DFT results

Formula  Space group  Functional  Lattice constant a [angstrom]  Lattice parameter c [angstrom]  experimental value
C14 Laves phase Fe2Nb  P6_3/mmc  optB88-vdW  4.753  7.855  a = 4.82, c = 7.87 Å (MgZn2 type, inclusions in sintered Nd-Fe-B magnet)